Q: What does r²SCAN give for CsCl-type PdSc?
A: The signed spin polarisation of the current (majority +, minority −) is 0.00 %, the lowest intraband plasma frequency over all polarization directions is 6.82 eV, the maximum plasma frequency over all directions is 6.82 eV, the resistivity × mean free path (ρλ) is 7.8 10⁻¹⁶ Ω m², the (ρλ)_min (best transport axis) is 7.8 10⁻¹⁶ Ω m² and the ρ × λ (worst-case axis) is 7.8 10⁻¹⁶ Ω m².

Q: What does r²SCAN give for half-Heusler MgNiSb (F-43m)?
A: The signed spin polarisation of the current (majority +, minority −) is 0.00 %, the lowest intraband plasma frequency over all polarization directions is 5.93 eV, the maximum plasma frequency over all directions is 5.93 eV, the resistivity × mean free path (ρλ) is 10.4 10⁻¹⁶ Ω m², the (ρλ)_min (best transport axis) is 10.4 10⁻¹⁶ Ω m² and the ρ × λ (worst-case axis) is 10.4 10⁻¹⁶ Ω m².